Calculated properties

Task: estimate the r²SCAN+rVV10 result for the cesium palladium iodide Cs2PdI6 (Fm-3m, cubic).
Answer: plasma frequency 0.39 eV, Fermi velocity v$_F$ (rms) 1.86 ×10⁵ m/s and product of resistivity and mean free path 700 ×10⁻¹⁶ Ω m²